When Zr3Bi2As in Cmcm (on the lattice of Zr3Bi2Sb) is calculated with PET-OMAD-S (machine-learned potential), the compression modulus is 77 GPa.

When hexagonal LiBa2CuBi2 in P-6m2 is calculated with GGA-PBEsol, the compression modulus is 36 GPa.

We ran SevenNet-l3i5 (machine-learned potential) on orthorhombic ZrRuRhZn in Pmmm and found that its compression modulus is 190 GPa.

When rhombohedral SrNiCuSi in R3m is calculated with PET-OMat-S (machine-learned potential), the compression modulus is 70 GPa.

We ran r²SCAN on Pd6PtZn in Fm-3m and found that its compression modulus is 192 GPa.

We ran MACE-MPA-0 (machine-learned potential) on tetragonal PtCo2Si2 in P4/mbm and found that its compression modulus is 234 GPa.

We ran r²SCAN on monoclinic MgAl6O10 in Cm and found that its compression modulus is 205 GPa.

When tetragonal Ac2TeSe in P4/mmm is calculated with r2SCAN+rVV10, the compression modulus is 60 GPa.

When orthorhombic perovskite FeTiO3 is calculated with r2SCAN+U, the compression modulus is 216 GPa. Measurements on FeTiO3 (ilmenite, R-3) find a bulk modulus of 170 GPa (refined with K' = 8).

We ran r2SCAN+rVV10 on tetragonal MnSe in P4/nmm and found that its compression modulus is 24 GPa.

We ran r2SCAN+rVV10 on HgCd3 in P63/mmc and found that its compression modulus is 55 GPa.

When monoclinic CuAl in C2/m is calculated with r²SCAN, the compression modulus is 131 GPa.